{"formula": "IrPt4", "sg": "R-3m, #166", "xc": "r2SCAN", "interband ε2 (0.5 eV)": 234, "interband ε2 (0.75 eV)": 95, "interband ε2 (1 eV)": 55, "interband ε2 (1.25 eV)": 37, "interband ε2 (1.5 eV)": 30, "interband ε2 (2 eV)": 23}
{"formula": "YbAgGa2", "sg": "Pnma, #62", "xc": "r2SCAN", "interband ε2 (0.5 eV)": 56, "interband ε2 (0.75 eV)": 45, "interband ε2 (1 eV)": 20, "interband ε2 (1.25 eV)": 18, "interband ε2 (1.5 eV)": 22, "interband ε2 (2 eV)": 26}
{"formula": "La2Ni3GaGe4", "sg": "P-4m2", "xc": "r2SCAN", "interband ε2 (3 eV)": 14, "interband ε2 (5 eV)": 12}
{"formula": "Co4RhS8", "sg": "C2/m, #12", "xc": "r2SCAN", "interband ε2 (3 eV)": 12, "interband ε2 (5 eV)": 6.8}
{"formula": "Sc8Ge3PTe4", "sg": "R-3m, #166", "xc": "r2SCAN", "interband ε2 (0.5 eV)": 0.96, "interband ε2 (0.75 eV)": 2.9, "interband ε2 (1 eV)": 8.7, "interband ε2 (1.25 eV)": 13, "interband ε2 (1.5 eV)": 16, "interband ε2 (2 eV)": 14}
{"formula": "Nb5Rh4Au", "sg": "P4/mmm", "xc": "r2SCAN", "interband ε2 (0.5 eV)": 100, "interband ε2 (0.75 eV)": 47, "interband ε2 (1 eV)": 37, "interband ε2 (1.25 eV)": 28, "interband ε2 (1.5 eV)": 27, "interband ε2 (2 eV)": 31}
{"formula": "Nb2Co2Zn", "sg": "P4/mbm, #127", "xc": "r2SCAN", "interband ε2 (0.5 eV)": 72, "interband ε2 (0.75 eV)": 46, "interband ε2 (1 eV)": 36, "interband ε2 (1.25 eV)": 34, "interband ε2 (1.5 eV)": 29, "interband ε2 (2 eV)": 31}
{"formula": "TaTeSe", "sg": "P21/m, #11", "xc": "r2SCAN+rVV10", "interband ε2 (0.5 eV)": 45, "interband ε2 (0.75 eV)": 17, "interband ε2 (1 eV)": 17, "interband ε2 (1.25 eV)": 13, "interband ε2 (1.5 eV)": 6.8, "interband ε2 (2 eV)": 4.8}